[r²SCAN+rVV10] Cs3AgAu2As2 [#12]: volume = 32.2 Å³ per atom
[GLLB-SC] B6As5N [P31m]: calculated band gap = 1.29 eV